Computed values

Hf₂Sb₃ [P4/nmm, no. 129] was studied in r2SCAN+rVV10, where its unit cell volume equals 236.4 Å³ and its number of formula units Z equals 2.
Within DFT (r2SCAN), W₃Ag [Cmmm, no. 65] is found to have a unit cell volume of 129.9 Å³, a number of atoms in the cell of 8 and a volume per atom of 16.24 Å³.